DFT results

monoclinic VHfCa2N4 in P2/m / BEEF-vdW / cell volume (8 atoms): 97.01 Å³
MgNiPt4Zn4 in P4/m / r2SCAN / unit cell volume (10 atoms): 139.3 Å³
tetragonal AlAgTi2 in P4/mmm / r2SCAN / unit cell volume: 66.40 Å³ / number of formula units Z: 1
rhombohedral GaInPdBa in R3m / SCAN+rVV10 / unit cell volume (hexagonal axes): 314.9 Å³ / number of atoms in the cell: 12
orthorhombic Al3GaP3Sb in Pmm2 / r2SCAN+D4 / conventional cell volume (8 atoms): 178.0 Å³
rhombohedral Bi2Sc3Br2 in R-3m / r2SCAN+D4 / unit-cell volume (hexagonal axes, 21 atoms): 579.2 Å³
Y3ScSi2C in Immm / r2SCAN / cell volume V (Z = 2): 309.3 Å³
monoclinic Ga2MgS4 in C2/c / revPBE+D3 / volume of the unit cell: 1690 Å³ / number of atoms in the cell: 84
Cr2PdTe6 in P-31m / OFR2 / conventional cell volume (Z = 1): 225.8 Å³
Rb2ScAlF4Cl4 in I4/mmm / HSE03 / unit cell volume (24 atoms): 511.2 Å³ / volume per atom: 21.30 Å³
monoclinic C6H16I2N2Pd in C2/c / r2SCAN+rVV10 / unit cell volume (Z = 4): 1150 Å³
rhombohedral IrMo3Zr2 in R-3m / AM05 / unit-cell volume (hexagonal axes): 311.7 Å³ / number of formula units Z: 3
tetragonal CdFeRhSc in I-4m2 / r2SCAN (remark: doubtful: it relaxed to a cell whose proportions differ from the given one's by over 8%) / cell volume V (Z = 2): 131.9 Å³ / volume per atom: 16.49 Å³
Co3TeO8 in R-3m / r2SCAN+U+rVV10 / cell volume V (hexagonal axes, 36 atoms): 380.5 Å³ / volume per atom: 10.57 Å³
monoclinic GaFe3K4O8 in P21/c / r2SCAN+U / conventional cell volume: 971.5 Å³ / number of formula units Z: 4 / volume per atom: 15.18 Å³
tetragonal TaW2B2 in P4/mbm / LDA / unit cell volume: 115.6 Å³ / number of formula units Z: 2